Simulation summary

monoclinic Sr2AgSi (P2_1/m) was studied in r2SCAN, where its energy above the hull (EAH) equals 57 meV/atom, its crystal binding energy relative to isolated atoms equals 3.14 eV/atom, its density of states at the Fermi level equals 0.63 per eV per atom, its bare electronic specific heat coefficient γ equals 5.96 mJ/(mol K²) and its density equals 4.28 g/cc.

Within r2SCAN, tetragonal SrPdIn2Ge (I4mm) is found to have an energy above the hull (EAH) of 0.0 meV/atom, a crystal binding energy relative to isolated atoms of 3.55 eV/atom, a density of states at the Fermi level of 0.34 per eV per atom, a bare electronic specific heat coefficient γ of 4.05 mJ/(mol K²) and a density of 6.98 g/cc.

Within PBEsol+DMFT, orthorhombic Hf2Co2Zn (Immm) is found to have a Sommerfeld constant of 11.100 mJ/(mol K²).

Within r2SCAN+U+rVV10, triclinic RbTiBr3 (P-1) is found to have a C_V,m at 50 K of 67.5 J/(mol K), a C_V,m at 100 K of 99.5 J/(mol K), a C_V,m at 200 K of 116.5 J/(mol K), a C_V,m at 298 K of 121.0 J/(mol K), a C_V,m at 600 K of 123.5 J/(mol K) and a C_V,m at 1000 K of 124.5 J/(mol K).

Within r2SCAN, Ca5ZnPb3 (P63/mcm) is found to have an energy above the hull (EAH) of 53 meV/atom, a crystal binding energy relative to isolated atoms of 2.85 eV/atom, a density of states at the Fermi level of 0.73 per eV per atom, a bare electronic specific heat coefficient γ of 15.39 mJ/(mol K²), a density of 5.52 g/cc and a spin-orbit-corrected formation energy per atom of -0.618 eV/atom.

Within r2SCAN, orthorhombic YNbB4 (Immm) is found to have an energy above the hull (EAH) of 67 meV/atom, a crystal binding energy relative to isolated atoms of 6.61 eV/atom, a density of states at the Fermi level of 0.14 per eV per atom, a bare electronic specific heat coefficient γ of 1.92 mJ/(mol K²) and a density of 5.97 g/cc.

cubic SrSi23 (Pm-3n) was studied in r2SCAN, where its energy above the hull (EAH) equals 108 meV/atom, its crystal binding energy relative to isolated atoms equals 4.49 eV/atom, its density of states at the Fermi level equals 0.25 per eV per atom, its bare electronic specific heat coefficient γ equals 14.2 mJ/(mol K²) and its density equals 2.29 g/cc.

Within r2SCAN, orthorhombic ZrSn2 (Fddd) is found to have an energy above the hull (EAH) of 0.0 meV/atom, a crystal binding energy relative to isolated atoms of 4.51 eV/atom, a density of states at the Fermi level of 0.34 per eV per atom, a bare electronic specific heat coefficient γ of 2.37 mJ/(mol K²), a density of 7.98 g/cc and a spin-orbit-corrected formation energy per atom of -0.435 eV/atom.